Calculated properties

When NbSr2O4 (space group I4/mmm) (constrained to the Ba2NbO4 lattice) is calculated with PBEsol+DMFT, the electronic heat capacity coefficient γ is 16.954 mJ/(mol K²). When Co2NiGe2 (space group P4/mbm) is calculated with PBEsol+DMFT, the electronic heat capacity coefficient γ is 12.290 mJ/(mol K²). We ran PBEsol+DMFT on the (100) surface of CoPdSi (space group P4/nmm) (3.5 Å film) and found that its electronic heat capacity coefficient γ is 34.86 mJ/(mol K²). When a FeAs4(0 0 1) slab (space group C2/m) (film thickness 9.3 Å) is calculated with PBEsol+DMFT, the electronic heat capacity coefficient γ is 8.090 mJ/(mol K²).